spinel MgRh2O4 (space group Fd-3m) (wavelength: 193) was studied in hybrid DFT (HSE06), where its refractive index n at 193 nm from the HSE06 band structure equals 2.64 and its double refraction at 193 nm calculated from HSE06 hybrid-functional bands equals 0.000.